Calculated properties

We ran r2SCAN on Nb3Mo2Pd (space group P4/mmm) and found that its cell volume V is 100.3 Å³, its number of atoms in the cell is 6 and its volume per atom is 16.72 Å³.
We ran PET-OMat-S (machine-learned potential) on ZnBiS2I (space group C2/m) and found that its conventional cell volume is 520.4 Å³ and its number of formula units Z is 4.